Computed values

Q: What does r²SCAN give for Y4CNS2 (P-3m1)?
A: The distance between the nearest yttrium and nitrogen atoms is 2.48 Å, the distance between the nearest yttrium and carbon atoms is 2.50 Å and the distance between the nearest yttrium and sulfur atoms is 2.78 Å.

Task: estimate the r2SCAN+U+rVV10 result for Tl2FeBr2F2 (C2/m).
Answer: distance between the nearest iron and fluorine atoms 1.94 Å, distance between the nearest thallium and fluorine atoms 2.65 Å and distance between the nearest iron and bromine atoms 2.73 Å

Q: What does r²SCAN give for barium pyrovanadate (C2/m, No. 12)?
A: The distance between the nearest vanadium and oxygen atoms is 1.68 Å and the distance between the nearest barium and oxygen atoms is 2.67 Å.

Q: What does r²SCAN give for CaBi2NbO8 (Cmmm)?
A: The distance between the nearest niobium and oxygen atoms is 1.96 Å, the distance between the nearest bismuth and oxygen atoms is 2.14 Å and the distance between the nearest calcium and oxygen atoms is 2.25 Å.

Task: estimate the r²SCAN result for Zr2Ti5Co2Pd (P4/mbm).
Answer: distance between the nearest titanium and cobalt atoms 2.40 Å, distance between the nearest titanium and palladium atoms 2.73 Å and distance between the nearest zirconium and cobalt atoms 2.86 Å

Q: What does r²SCAN give for CaBeOsO5 (C2/c)?
A: The distance between the nearest beryllium and oxygen atoms is 1.63 Å, the distance between the nearest osmium and oxygen atoms is 1.89 Å and the distance between the nearest calcium and oxygen atoms is 2.28 Å.

Task: estimate the r²SCAN result for NaPZn (P4/nmm, No. 129).
Answer: distance between the nearest zinc and phosphorus atoms 2.48 Å and distance between the nearest sodium and phosphorus atoms 2.97 Å

Task: estimate the r²SCAN result for Ca₂Ge₃Ni (Fmmm, No. 69).
Answer: distance between the nearest nickel and germanium atoms 2.27 Å and distance between the nearest calcium and germanium atoms 3.18 Å

Task: estimate the r2SCAN+U+rVV10 result for CrCsF₆H₂ (C2/c, No. 15).
Answer: distance between the nearest hydrogen and fluorine atoms 0.97 Å, distance between the nearest chromium and fluorine atoms 1.88 Å and distance between the nearest cesium and fluorine atoms 2.99 Å

Task: estimate the r²SCAN result for As₂Rh₃ (P-4m2, No. 115).
Answer: distance between the nearest rhodium and arsenic atoms 2.39 Å

Task: estimate the r²SCAN result for MnPd₆Sb (P4/mmm, No. 123).
Answer: Pd–Pd nearest-neighbor distance 2.75 Å, distance between the nearest manganese and palladium atoms 2.79 Å and distance between the nearest palladium and antimony atoms 2.79 Å

Q: What does r²SCAN give for GaPtSm (Pnma, No. 62)?
A: The distance between the nearest platinum and gallium atoms is 2.61 Å and the distance between the nearest samarium and platinum atoms is 2.94 Å.

Q: What does r2SCAN+U give for F₆LiNiZn (P4₂nm, No. 102)?
A: The distance between the nearest nickel and fluorine atoms is 1.80 Å, the distance between the nearest lithium and fluorine atoms is 1.94 Å and the distance between the nearest zinc and fluorine atoms is 1.95 Å.

Q: What does r²SCAN give for Y3Rh2Pd (P4/mmm)?
A: The distance between the nearest yttrium and rhodium atoms is 2.95 Å and the distance between the nearest yttrium and palladium atoms is 3.02 Å.

Q: What does r²SCAN give for F₈K₂NaTh (Pmmm, No. 47)?
A: The F–F nearest-neighbor distance is 1.96 Å, the distance between the nearest thorium and fluorine atoms is 2.26 Å, the distance between the nearest sodium and fluorine atoms is 2.32 Å and the distance between the nearest potassium and fluorine atoms is 2.65 Å.

Task: estimate the r²SCAN result for Ca3Rh2Ag (P4/mmm).
Answer: distance between the nearest calcium and rhodium atoms 2.91 Å and distance between the nearest calcium and silver atoms 3.20 Å